DFT results

formula  space group  functional  remark  formation energy from the elements [eV/atom]
TiCu2Al  Fm-3m  PBEsol  -  -0.33
GeSiB5  C2/m  r2SCAN+rVV10  -  0.00
NbRu5C4  P4/mmm  PBEsol  -  0.71
BeRbCl3  C2/m  r2SCAN+rVV10  -  -2.02
PoAlGaSe4  I-4  PBEsol  -  -0.53
VAuAl  P63/mmc  SevenNet-l3i5 (machine-learned potential)  not the ground state  -0.28
Sn6NiSc2  Cmmm  r2SCAN  -  -0.36
InRhNiNb  F-43m  r2SCAN  -  -0.30